Calculated properties

| crystal | space group | theory | m*_DOS (electrons) [mₑ] | NC (300 K) [cm⁻³] | splitting between the lowest and second-lowest conduction bands [eV] | hole eff. mass [mₑ] | valence-band density-of-states effective mass [mₑ] | 300 K effective density of valence-band states NV [cm⁻³] |
|---|---|---|---|---|---|---|---|---|
| PaHTeSe | R3m | r2SCAN+rVV10 | 12 | 9.9e+20 | 0.18 | 1.2 | 3.7 | 1.8e+20 |